Calculated properties

Task: estimate the r2SCAN+D4 result for NO2I [P4bm].
Answer: volume of the unit cell (8 atoms) 196.4 Å³ and volume per atom 24.55 Å³

Task: estimate the PBE result for Hg2SeTe [P3m1].
Answer: volume of the unit cell 135.0 Å³ and number of atoms in the cell 4

Task: estimate the SevenNet-l3i5 (machine-learned potential) result for ZrSiC2 [R3m].
Answer: volume of the unit cell (hexagonal axes) 166.9 Å³ and number of atoms in the cell 12

Task: estimate the r2SCAN result for CoAu5In2Bi2 [P3m1].
Answer: volume of the unit cell (Z = 1) 218.7 Å³ and volume per atom 21.87 Å³

Task: estimate the PET-OMAD-S (machine-learned potential) result for CaAg [P4/mmm].
Answer: volume of the unit cell (Z = 1) 48.30 Å³

Q: What does HSE06 give for InMnGaF6 [P312]?
A: The volume of the unit cell (9 atoms) is 154.2 Å³.

Q: What does r2SCAN+rVV10 give for LaSiTe3 [R-3]?
A: The volume of the unit cell (hexagonal axes) is 1079 Å³ and the number of atoms in the cell is 30.

Task: estimate the HSE06 result for zinc silicon diphosphide [Fdd2].
Answer: volume of the unit cell 609.6 Å³, number of atoms in the cell 32 and volume per atom 19.05 Å³

Q: What does PET-MAD-S 1.6 (machine-learned potential) give for copper germanium sulphide [Imm2]?
A: The volume of the unit cell is 219.9 Å³ and the number of formula units Z is 2.

Q: What does LDA give for Mo4RuCo [R-3m]?
A: The volume of the unit cell (hexagonal axes, 18 atoms) is 282.1 Å³.

Task: estimate the r2SCAN result for zircon-type yttrium orthoarsenate [I4_1/amd].
Answer: volume of the unit cell 314.4 Å³ and number of formula units Z 4

Task: estimate the HSE06 result for RbNaMgO2 [C2/c].
Answer: volume of the unit cell (20 atoms) 319.3 Å³

Task: estimate the r2SCAN result for Sr6YSc(BO3)6 [R-3].
Answer: volume of the unit cell (hexagonal axes, 96 atoms) 1205 Å³

Q: What does rVV10 give for Mo4S7Se [Cm]?
A: The volume of the unit cell is 453.3 Å³ and the number of formula units Z is 2.

Q: What does HSE06 give for copper(I) perrhenate [I4_1cd]?
A: The volume of the unit cell (Z = 16) is 1532 Å³.

Q: What does PBE give for AuGaO2 [P3m1]?
A: The volume of the unit cell (4 atoms) is 55.69 Å³.

Task: estimate the PET-OMAD-S+D3(BJ) (machine-learned potential) result for Ag2GaBTe2Se2 [C2].
Answer: volume of the unit cell (16 atoms) 369.8 Å³

Task: estimate the r2SCAN result for Zn3CuS4 [P-43m].
Answer: volume of the unit cell 151.9 Å³ and number of atoms in the cell 8

Task: estimate the r2SCAN result for LaRh2Pt3 [P6/mmm].
Answer: volume of the unit cell 108.4 Å³ and number of atoms in the cell 6

Task: estimate the r2SCAN+D3(BJ)+SOC result for YSF [Pnma].
Answer: volume of the unit cell 228.1 Å³ and number of atoms in the cell 12

Q: What does PET-OMAD-S (machine-learned potential) give for InAlPAs [P3m1]?
A: The volume of the unit cell (4 atoms) is 96.27 Å³ and the volume per atom is 24.07 Å³.

Task: estimate the r2SCAN result for W3Ge4Si2 [C222].
Answer: volume of the unit cell 260.6 Å³ and number of formula units Z 2

Task: estimate the r2SCAN result for Ti6PtZn5 [Cmmm].
Answer: volume of the unit cell 369.1 Å³ and number of atoms in the cell 24

Q: What does SCAN give for molybdenum hemicarbide [Pbcn]?
A: The volume of the unit cell is 147.7 Å³, the number of atoms in the cell is 12 and the volume per atom is 12.31 Å³.